{"formula": "ScSbTe₃", "sg": "Pnma", "case": "free carriers (electrons)", "xc": "HSE06 with spin–orbit coupling", "maximum PF/τ at 300 K [×10¹⁰ W/(m K² s)]": 7.7, "maximum PF/τ at 600 K [×10¹⁰ W/(m K² s)]": 14, "maximum PF/τ at 900 K [×10¹⁰ W/(m K² s)]": 17}